DFT results

With r²SCAN, we obtain for YCu2Ge2 (I4/mmm, #139) a specific heat c at T = 300 K of 0.338 J/g·K and an electronic contribution to the heat capacity of 1.0 J/(mol K).

Calculations on pyrochlore Ca2Ru2O7 with r²SCAN yield a specific heat c at T = 300 K of 0.554 J/g·K and an electronic contribution to the heat capacity of 1 J/(mol K).

With r²SCAN, we obtain for SrN2 (I4/mmm) a specific heat c at T = 300 K of 0.541 J/g·K and an electronic contribution to the heat capacity of 0.3 J/(mol K).

Calculations on Cu3Au-type TaIr3 with r²SCAN yield a specific heat c at T = 300 K of 0.129 J/g·K and an electronic contribution to the heat capacity of 0.8 J/(mol K).

With r²SCAN, we obtain for Nb7B6C3 (Cmmm) a specific heat c at T = 300 K of 0.379 J/g·K and an electronic contribution to the heat capacity of 2 J/(mol K).

With r²SCAN, we obtain for orthorhombic NiSi (Pnma, #62) a specific heat c at T = 300 K of 0.512 J/g·K and an electronic contribution to the heat capacity of 0.4 J/(mol K).

With r²SCAN, we obtain for Hf6Al6N (Fd-3m, #227) a specific heat c at T = 300 K of 0.238 J/g·K and an electronic contribution to the heat capacity of 4 J/(mol K).

Calculations on Cu7Ag (Fm-3m, #225) with r²SCAN yield a specific heat c at T = 300 K of 0.357 J/g·K and an electronic contribution to the heat capacity of 1.6 J/(mol K).

With r²SCAN, we obtain for rock-salt ZrC (Fm-3m) a specific heat c at T = 300 K of 0.371 J/g·K and an electronic contribution to the heat capacity of 0.2 J/(mol K).

Calculations on CrSi2-type NbGe2 with r²SCAN yield a specific heat c at T = 300 K of 0.303 J/g·K and an electronic contribution to the heat capacity of 0.9 J/(mol K).